CuP$_3$SiSn in Cm, #8
functional: PET-OMat-S (machine-learned potential)
formation energy: -0.1 eV atom⁻¹